Formula	Symmetry	Case	Theory	Result
Sr3TeO6	R-3	-	DFT (r2SCAN)	compression modulus 106 GPa
Fe6Si2B	P-62m	-	DFT (r2SCAN)	shear modulus G 105 GPa; Young's modulus E 269 GPa
V3SBr6Cl	Cm	-	r²SCAN+U+rVV10	average volume per atom 24.9 Å³ per atom
MoRu12	Im-3	+1.5% biaxial strain in the (001) plane, other dimensions held	DFT-PBEsol	DOS within ~0.4 eV of E_F 1.147 states/eV per atom; strain energy per atom 12.32 meV per atom; average in-plane stress (σ_xx + σ_yy)/2 (tensile > 0) 9.892 GPa
ZrMn6AlSn5	P-6m2	-	DFT-PBEsol	average volume per atom 16.1 Å³ per atom
Sr2CaAu4Zn3	P-4m2	-	DFT (r2SCAN)	V_zz at the Sr nucleus 2.05 ×10²¹ V/m²; EFG asymmetry (Sr) 0.09; abs(C_Q) for Sr 15.1 MHz; highest Sr NQR frequency 2.52 MHz; V_zz at the Ca nucleus 1.44 ×10²¹ V/m²; EFG asymmetry (Ca) 0.00
La7Zr	Fm-3m	-	DFT (r2SCAN)	DOS at the Fermi level 1.60 per eV per atom
CaAgAuIn	F-43m	-	DFT (r2SCAN)	interband part of Im ε(ω) at a photon energy of 0.5 eV 56; interband part of Im ε(ω) at a photon energy of 0.75 eV 45; interband part of Im ε(ω) at a photon energy of 1 eV 38; interband part of Im ε(ω) at a photon energy of 1.25 eV 37; interband part of Im ε(ω) at a photon energy of 1.5 eV 27; interband part of Im ε(ω) at a photon energy of 2 eV 7.6